Calculated properties

1. tetragonal Zr2Ni2SnSb in I-42d: r²SCAN EFG tensor eigenvalue Vzz for Zr 1.60 ×10²¹ V/m², (Vxx − Vyy)/Vzz at the Zr site 1, Zr quadrupolar coupling magnitude 6.79 MHz, Zr NQR frequency ν_NQR (highest line) 1.80 MHz, EFG tensor eigenvalue Vzz for Ni -1.20 ×10²¹ V/m², (Vxx − Vyy)/Vzz at the Ni site 0.97
2. orthorhombic BeThN2 in Cmcm: r²SCAN mean atomic volume 11.8 Å³ per atom
3. Hf2W3Pt in R-3m: PET-OMat-S (machine-learned potential) mean atomic volume 18.1 Å³ per atom
4. tetragonal SrSnS2 in P4/mmm, constrained to the CaSnS2 lattice: PBEsol softest optical mode frequency at q = 0 (negative if unstable) -57.93 1/cm